We ran DD-RSH-CAM on a nitrogen-for-sulfur substitution in Ag₂ZnSnS₄ (silver zinc tin sulfide) (space group I-42m, no. 121) and found that its transition level above valence band (0/-1) is 1.01 eV and its transition level below conduction band (0/-1) is 0.76 eV.

We ran DD-RSH-CAM on a tellurium monovacancy in CaAl₂Te₄ (space group P4/nbm, no. 125) and found that its transition level above valence band (+2/0) is 0.96 eV and its transition level below conduction band (+2/0) is 1.24 eV.

When La on Hg's site in HgCd2Se3 (space group Cc) is calculated with HSE06, the transition level above valence band (+1/0) is 0.94 eV and the transition level below conduction band (+1/0) is 0.00 eV.

We ran r²SCAN with HSE06 band edges on the oxygen self-interstitial in Mg₂GeO₄ (magnesium orthogermanate) (space group Imma, no. 74) and found that its transition level above valence band (+1/0) is 1.26 eV, its transition level below conduction band (+1/0) is 3.67 eV, its transition level above valence band (0/-2) is 3.28 eV and its transition level below conduction band (0/-2) is 1.64 eV.